intermetallic ThCu4Au [F-43m], face: (1 0 0) | DFT-PBEsol | surface energy of the lowest termination of (100) 1.59 J/m² | work function of the lowest termination of (100) 2.84 eV